{"compound": "ScRu₃C (111)", "space_group": "Pm3̄m, No. 221", "system": "terminated by a half-occupied layer of C over ScRu₃", "method": "DFT (r2SCAN)", "direction-averaged surface stress (tensile positive) [N/m]": 2.0}
{"compound": "Rb₂NaLiTe₂", "space_group": "P4̄m2, No. 115", "method": "DFT-PBEsol", "volume [Å^3/atom]": 34.1}